Simulation summary

Within r2SCAN+rVV10 with HSE06 band edges, 1L-PtS2/1L-MoTeS is found to have an electron barrier from the lower sheet into the upper of 0.447 eV.
Within r2SCAN+rVV10 with HSE06 band edges, WSTe on WSeTe is found to have an electron barrier from the lower sheet into the upper of 0.196 eV.
1L-WS2/1L-SnSe was studied in r2SCAN+rVV10 with HSE06 band edges, where its electron barrier from the lower sheet into the upper equals -0.548 eV.
Within r2SCAN+rVV10 with HSE06 band edges, 1L-PtS2/1L-MoS2 is found to have an electron barrier from the lower sheet into the upper of -0.0994 eV.
1L-LaOI/1L-In2Se3-tet was studied in r2SCAN+rVV10 with HSE06 band edges, where its electron barrier from the lower sheet into the upper equals 1.50 eV.